DFT results

| formula | symmetry | case | theory | result | experimental value |
|---|---|---|---|---|---|
| MgGa6Sn | Amm2 | - | DFT (r2SCAN) | ρ 6.01 g cm⁻³ | - |
| Th2BeSi | Pmmm | - | DFT (r2SCAN) | ρ 9.08 g cm⁻³; formation energy ΔEcp relative to the most competing phases 67 meV per atom; crystal binding energy relative to isolated atoms 5.54 eV atom⁻¹; DOS at EF 0.66 per eV per atom | - |
| Cu2MoO6 | Pbcn | - | DFT (r2SCAN) | ρ 5.82 g cm⁻³; formation energy ΔEcp relative to the most competing phases 122 meV per atom; crystal binding energy relative to isolated atoms 4.54 eV atom⁻¹ | - |
| Zr4TaB2 | Pm | - | DFT (r2SCAN) | ρ 7.83 g cm⁻³; formation energy ΔEcp relative to the most competing phases 97 meV per atom; crystal binding energy relative to isolated atoms 6.54 eV atom⁻¹; DOS at EF 0.32 per eV per atom | - |
| Fe5CoPt2 | R-3m | - | DFT (r2SCAN) | ρ 11.64 g cm⁻³; crystal binding energy relative to isolated atoms 5.11 eV atom⁻¹; DOS at EF 0.72 per eV per atom | - |
| PtAs2 | Pa-3 | - | DFT (r2SCAN) | ρ 10.56 g cm⁻³; formation energy ΔEcp relative to the most competing phases -328 meV per atom; crystal binding energy relative to isolated atoms 4.40 eV atom⁻¹ | density = 10.602 g/cm³ |
| La3Y2Mg3 | Immm | - | DFT (r2SCAN) | ρ 4.34 g cm⁻³ | - |
| BaGe | Cmcm | without spin polarization | DFT (r2SCAN) | ρ 5.27 g cm⁻³; crystal binding energy relative to isolated atoms 3.68 eV atom⁻¹; DOS at EF 0.226 per eV per atom | - |